When chalcopyrite CdSiP2 (+0.5% uniaxial strain along [100]) is calculated with HSE, the lowest Γ-point phonon frequency excluding acoustic modes (imaginary reported as negative) is 70.67 cm-1.
When rhombohedral Hg2Mg5S4Se3 [R3m] is calculated with PET-OMAD-S (machine-learned potential), the lowest Γ-point phonon frequency excluding acoustic modes (imaginary reported as negative) is 19.48 cm-1.
We ran AM05 on rhombohedral Sr2LaBiO6 [R-3] and found that its lowest Γ-point phonon frequency excluding acoustic modes (imaginary reported as negative) is 106.5 cm-1.
We ran rVV10 on trigonal InGa3Te3Se [P3m1] and found that its lowest Γ-point phonon frequency excluding acoustic modes (imaginary reported as negative) is 16.52 cm-1.
When tetragonal CoAlGe [P4/nmm] (+2% biaxial strain in the (110) plane, other dimensions held) is calculated with r²SCAN, the lowest Γ-point phonon frequency excluding acoustic modes (imaginary reported as negative) is 139.0 cm-1.
When hexagonal YPtP [P-6m2] is calculated with HSE, the lowest Γ-point phonon frequency excluding acoustic modes (imaginary reported as negative) is 75.35 cm-1.
We ran PET-OMat-S (machine-learned potential) on Cd4MgZnSe5Te [Cm] (-3% biaxial strain in the (001) plane) and found that its lowest Γ-point phonon frequency excluding acoustic modes (imaginary reported as negative) is 31.59 cm-1.
We ran HSE on Mg3Hg3Se2S4 [Cm] (on the lattice of Cd3Hg3Se2S4) and found that its lowest Γ-point phonon frequency excluding acoustic modes (imaginary reported as negative) is 29.52 cm-1.
When tetragonal Fr2SnCl4 [I4/mmm] is calculated with r²SCAN (remark: doubtful), the lowest Γ-point phonon frequency excluding acoustic modes (imaginary reported as negative) is -54.56 cm-1.
When tetragonal NbWMo2Si8 [P4/mmm] is calculated with HISS, the lowest Γ-point phonon frequency excluding acoustic modes (imaginary reported as negative) is 109.8 cm-1.
When rhombohedral Zr2In2N [R-3m] is calculated with MACE-MPA-0 (machine-learned potential), the lowest Γ-point phonon frequency excluding acoustic modes (imaginary reported as negative) is 53.13 cm-1.
When Ta5Al [Cmmm] is calculated with PET-MAD-S 1.6 (machine-learned potential), the lowest Γ-point phonon frequency excluding acoustic modes (imaginary reported as negative) is 61.09 cm-1.
We ran HSE on Ba2AlTaO6 [Fm-3m] and found that its lowest Γ-point phonon frequency excluding acoustic modes (imaginary reported as negative) is 138.4 cm-1.
We ran r²SCAN on tetragonal Zr5Ru3 [P4/mmm] (-2.25% uniaxial strain along [110]) and found that its lowest Γ-point phonon frequency excluding acoustic modes (imaginary reported as negative) is 59.10 cm-1.
We ran GGA-PBEsol on tetragonal LaNiP [I41md] and found that its lowest Γ-point phonon frequency excluding acoustic modes (imaginary reported as negative) is 95.60 cm-1.
When orthorhombic RbInSe [Cmcm] (-1% uniaxial strain along [010]) is calculated with GGA-PBEsol, the lowest Γ-point phonon frequency excluding acoustic modes (imaginary reported as negative) is 41.23 cm-1.